Task: estimate the the learned potential PET-MAD, at its own relaxed structure and not DFT's result for ZnScNb2N4 (R-3m).
Answer: volume in a learned potential, at its own relaxed structure 11.56 Å³ per atom, formation energy in a learned potential, at its own relaxed structures -1.235 eV per atom and energy above rivals in a learned potential, at its own relaxed structures 104 meV per atom

Q: What does GW (G0W0 from HSE06) give for YCuOSe (P4/nmm)?
A: The computed band gap is 2.39 eV.
When it is measured, the optical gap is 2.58 eV (polycrystal, bulk sample).